| compound | symmetry | case | theory | remark | κ_l,b (300 K, BTE, r2SCAN, mass substitution on one element) [W/mK] | lattice thermal conductivity along the c axis at 300 K (BTE, r2SCAN, one element's mass modified) [W/mK] |
|---|---|---|---|---|---|---|
| PdS | P42/mmc | temperature: 300, mass of: S, mass: 79.0 | Boltzmann equation in r2SCAN, with S's mass set to 79 | without scattering by electrons | 31.63 | 22.79 |